Ti₃Ni₂PdGe₃ (titanium nickel palladium germanide) in Amm2, orthorhombic by DFT-LDA => unit cell volume (18 atoms) 248.2 Å³
TiAlN2 in P-4m2 by DFT (PBEsol) => unit cell volume (4 atoms) 45.05 Å³
In₂AlGaTe₄ (indium aluminum gallium telluride) in C2, monoclinic by PET-MAD-S 1.6 (machine-learned potential) (remark: doubtful: it relaxed to a cell whose proportions differ from the given one's by over 8%) => unit cell volume 531.7 Å³, number of atoms in the cell 16
Nb₂VReS₈ (niobium vanadium rhenium sulfide) in Imm2, orthorhombic by rVV10 => unit cell volume 454.2 Å³, number of atoms in the cell 24, volume per atom 18.92 Å³